Computed values

Q: What does DFT-HSE06 give for NiSi(100)/Si(111), F interstitial at the interface (at a coverage of 1.3 × 10¹⁴ atoms cm⁻²) (remark: another sort of site lies lower; an idealized interface; the same calculation in r2SCAN failed its lab check)?
A: The electron barrier is 0.53 eV and the hole barrier is 0.62 eV.

Q: What does r2SCAN+U give for Li4NiNbO6 in C2, no. 5?
A: The nearest neighbours (Ni–O) is 1.88 Å, the nearest neighbours (Nb–O) is 1.96 Å and the nearest neighbours (Li–O) is 2.02 Å.

Task: estimate the DFT-r2SCAN result for La4Al2O9 in P21/c.
Answer: electronic permittivity 3.59, ionic permittivity 11.5, refractive index 1.89, birefringence 0.033, reflectance below the gap 0.095 and electronic polarisability 26.2 Å³ per formula unit

Q: What does r2SCAN+rVV10 give for a hexagonal Hf5Si3(0001)/cubic SrF2(111) junction (remark: this method failed a lab check: work of separation)?
A: The work of separation is 0.94 J/m².

Q: What does SG4 give for ZrNb2Al4 in I4/mmm?
A: The volume is 17.3 Å³ per atom.

Q: What does DFT-r2SCAN give for Mg3MoN4 in Pmn21, no. 31?
A: The largest shear thickness coupling k2 is 12.9 %, the largest clamped film e31f is 1.31 C/m² and the largest harvesting figure is 15.9 GPa.

Q: What does r2SCAN+rVV10 with HSE06 band edges give for a phosphorus-on-sulfur substitution in GeAsS in Pnna, no. 52?
A: The zero phonon line (electron capture at charge 0) is 1.44 eV, the relaxation energy (electron capture at charge 0) is 0.20 eV, the mean phonon energy (electron capture at charge 0) is 29 meV, the lower bound on the Huang Rhys factor (electron capture at charge 0) is 7.0, the classical barrier to nonradiative capture (electron capture at charge 0) is 1.87 eV and the emission peak if radiative (electron capture at charge 0) is 1.23 eV.

Q: What does DFT-r2SCAN give for Cu3GaSe3 in Cm, no. 8?
A: The shear modulus is 27 GPa and the Young's modulus is 71 GPa.